r2SCAN+rVV10 predicts that Cs4Sb4TeS7 (space group P-1) has a volume of the unit cell of 1071 Å³ and a number of formula units Z of 2.

MACE-MPA-0 (machine-learned potential) predicts that KAlTe2 (space group I4/mcm) has a unit cell volume (16 atoms) of 541.0 Å³.

HSE06 predicts that Ba2PbWO6 (space group I4/m) has a unit-cell volume (20 atoms) of 321.0 Å³ and a volume per atom of 16.05 Å³.

PBE+U gives BaSmMnO4 (space group Aem2) a conventional cell volume (28 atoms) of 405.7 Å³.

PET-OMAD-S (machine-learned potential) predicts that In2Ga2AlN5 (space group C2221) has a volume of the unit cell of 508.8 Å³ and a number of formula units Z of 4.

PBEsol gives In3Ga2P2As3 (space group R3m) a cell volume (hexagonal axes) of 747.2 Å³, a number of formula units Z of 3 and a volume per atom of 24.91 Å³.

r2SCAN gives SrLaTeSe (space group R3m) a unit cell volume (hexagonal axes, Z = 3) of 388.8 Å³.

AM05 gives AlB2-type HfB2 a unit-cell volume (Z = 1) of 29.08 Å³ and a volume per atom of 9.693 Å³.

PET-OMAD-S (machine-learned potential) gives CdGa2SnSb4 (space group Cm) a unit cell volume (Z = 2) of 500.7 Å³.

MACE-MPA-0 (machine-learned potential) gives NaScAsPO7 (space group P1) a volume of the conventional unit cell (11 atoms) of 141.7 Å³.

PBE gives Ru5Pt3Ag2 (space group Cmmm) a unit cell volume of 301.0 Å³, a number of atoms in the cell of 20 and a volume per atom of 15.05 Å³.

HSE03+SOC gives Ti4C (space group I41/amd) a unit cell volume (Z = 4) of 284.3 Å³.

PBEsol predicts that thortveitite-type Cd2As2O7 (space group C2/m) has a conventional cell volume (Z = 2) of 305.4 Å³ and a volume per atom of 13.88 Å³.

HSE06 predicts that OsO2 (space group P42/mnm) has a volume of the conventional unit cell (Z = 2) of 64.26 Å³.

MACE-MPA-0 (machine-learned potential) predicts that HfIr3 (space group Pm-3m) has a unit-cell volume (4 atoms) of 62.68 Å³.

HISS gives Mg3La2LuN3O3 (space group C2/m) a conventional cell volume of 341.5 Å³ and a number of formula units Z of 2.

PBE+D3(BJ) predicts that ZrSSe (space group P3m1) has a cell volume of 139.8 Å³ and a number of atoms in the cell of 6.

r2SCAN predicts that RbBaZrTaO6 (space group Cmcm) has a unit-cell volume of 602.0 Å³ and a number of atoms in the cell of 40.

SevenNet-l3i5 (machine-learned potential) gives Sn5SSe3Te (space group R3m) a unit cell volume (hexagonal axes) of 853.5 Å³ and a number of atoms in the cell of 30.

PBE predicts that tetragonal CsPb2Br5 has a volume of the conventional unit cell (32 atoms) of 1190 Å³.

r2SCAN+U gives Ba2YMoO6 (space group P21/c) a unit cell volume (Z = 2) of 297.8 Å³.

HSE06 predicts that Pt3S8 (space group R-3) has a unit cell volume (hexagonal axes, Z = 3) of 596.3 Å³ and a volume per atom of 18.07 Å³.

r2SCAN gives MnCoNiAl (space group F-43m) a volume of the unit cell (Z = 4) of 188.2 Å³ and a volume per atom of 11.76 Å³.

PBE+rVV10L gives ilmenite-type ZnGeO3 (space group R-3) a volume of the unit cell (hexagonal axes) of 309.4 Å³ and a number of atoms in the cell of 30.